Calculated properties

With PBE0, we obtain for ScOs2 [P63/mmc] a M_tot of 0.73 μB per formula unit. Calculations on Ba3As2P [P-62m, no. 189] with r2SCAN+rVV10 yield a M_tot of 0.00 μB per formula unit. Calculations on La4GeTe3 [Cmmm, no. 65] with PBEsol yield a M_tot of 0.00 μB per formula unit. With r2SCAN+rVV10, we obtain for (NH4)3RbGe4Br12 [P1, no. 1] a M_tot of 0.00 μB per formula unit. Calculations on WMo3Cr4 [Pmmm, no. 47] with r²SCAN yield a M_tot of 0.77 μB per formula unit. With HSE06, we obtain for silver tantalate (AgTaO3) [C2/c, no. 15] a M_tot of 0.00 μB per formula unit. Calculations on CuSbP2 [I-42d] with r2SCAN+rVV10 yield a M_tot of 0.00 μB per formula unit. Calculations on BaOs2O6 [P63/mcm, no. 193] with r²SCAN yield a M_tot of 0.00 μB per formula unit. Calculations on SrCa3Al4Ge4 [P-6m2] with r²SCAN yield a M_tot of 0.00 μB per formula unit. With r²SCAN, we obtain for CrNi3 [P63/mmc] (remark: not the ground state) a M_tot of 2.1 μB per formula unit. With r2SCAN+rVV10, we obtain for LiTaIrGa [F-43m] a M_tot of 0.00 μB per formula unit. Calculations on NaCaP [F-43m, no. 216] with r2SCAN+rVV10 yield a M_tot of 0.00 μB per formula unit.